Simulation summary

Al3 Bi1 O6 (space group R3) | SevenNet-0 (machine-learned potential) | cell volume (hexagonal axes): 305.1 Å³ | number of atoms in the cell: 30 | volume per atom: 10.17 Å³
Rh3 Te4 (space group C2/m) | optB86b-vdW | conventional cell volume: 308.4 Å³ | number of atoms in the cell: 14 | volume per atom: 22.03 Å³